r²SCAN+U+rVV10 run on Cl8Co2PbRb (R-3) finished: magnetization = 0.24 T, spin polarisation P(E_F) = 18 %